formula & symmetry & theory & magnetisation [T] \\
\hline
SnNb3(PO4)6 & R3 & r2SCAN meta-GGA & 0.024 \\